Computed values

Ca2PdSiC6 [No. 187]; r²SCAN; integrated solar absorptance A_sol of an optically flat surface 44 %; LSPR quality factor −ε′/ε″ (λ = 800 nm) 1.40; R at 800 nm 64 %; luminous transmittance in daylight (10 nm film) 62 %; reflectance difference between polarizations at 800 nm 59 points
half-Heusler ZrCoSb [F-43m], on the lattice of ZrCoBi; GGA-PBEsol; hole conductivity effective mass (directional harmonic mean) 1.279 m0; maximum site-projected spin moment 0.000 μ_B